Computed values

Cs3Na3CdCl8 in R-3m was studied in r2SCAN+rVV10, where its hole mass (in the ab plane) equals 6.6 m_e and its hole mass (along c) equals 42 m_e.
Within r2SCAN+U, monoclinic LaTi6O12 in Cm, #8 is found to have a hole mass (along b) of 4.1 m_e and a hole mass (at 6° from a) of 46 m_e.